Simulation summary

L12 Ag3Mg by DFT-PBEsol => volume of the conventional unit cell 67.91 Å³, number of formula units Z 1
HfSn6S8 [#225] by DFT-r2SCAN => volume of the conventional unit cell 1516 Å³, number of atoms in the cell 60
CdCoMn2Ti2O8 [#44] by r2SCAN+U => volume of the conventional unit cell (Z = 2) 331.8 Å³, volume per atom 11.85 Å³
ordered Rb0.5Li0.5Cl [#129] by DFT-PBEsol => volume of the conventional unit cell 202.6 Å³, number of atoms in the cell 8